Calculated properties

Compound; Symmetry; System; Theory; Remark; Result
amorphous Si40N35H25 at 2.355 g/cm³; -; -; r2SCAN+rVV10; a learned potential made the glass; "harmonic heat capacity (500 K) 1.10 J/(g K); harmonic heat capacity (600 K) 1.18 J/(g K)"
tetragonal B2 Ge1 Nb1 Ta4; I4/mcm; -; DFT (r2SCAN); -; net moment 0.00 μB/atom
Li3MnCl6; P21/c; -; r2SCAN+U; -; "energy above hull 47 meV/atom; density 2.36 g/cm³"
F-43m AlSb(110) on F-43m GaP(110); -; -; r2SCAN+rVV10 with HSE06 band edges; -; "valence offset (film less substrate) 0.47 eV; conduction offset (film less substrate) -0.19 eV"
rhombohedral N2 Rh1 Y1; R3̄m; -; hybrid DFT (HSE06); -; calculated least direct gap 2.45 eV
orthorhombic B3 Cu3 Pt6 S14 Si1; P222₁; -; DFT (PBEsol); -; volume 16.5 Å³/atom
orthorhombic Mn1 Ni7; Cmmm; -; WC; -; net moment 0.86 μB/atom
hexagonal Ru₇B₃(112̄0)/monoclinic Pt₅Se₄(001) interface; -; -; r2SCAN+rVV10; -; "work of separation 2.64 J/m²; shortest distance across 2.20 Å; contact potential -0.57 eV"
AlRu2O6; P321; -; r2SCAN+DMFT at 600 K; -; magnetic ions' share of the states at the poorer edge of the gap by DMFT, taken as 0 if there is no gap or a wide band sets it 0.00 %
monoclinic Al2 Pd2 Zn3; C2/m; (001) surface plane, 12.6 Å thick film; TASK; -; work function 4.15 eV
amorphous Sn62Ge16In11Zn11 oxide; -; -; r2SCAN+rVV10; a learned potential made the glass; "mean Born charge (Ge) 3.61 e; mean Born charge (In) 3.41 e; mean Born charge (O) -2.03 e; mean Born charge (Sn) 4.08 e; mean Born charge (Zn) 2.26 e"
tetragonal Co1 Ga3 Rh2; P4/mmm; -; DFT (r2SCAN); -; "absorption of a small sphere in water (400 to 700 nm) 16 μm²/μm³; absorption of a small sphere in water (700 to 1350 nm) 6.5 μm²/μm³"